Simulation summary

## α-BiB3O6 (C2)
HSEsol results
volume of the unit cell: 226.2 Å³
number of formula units Z: 2
volume per atom: 11.31 Å³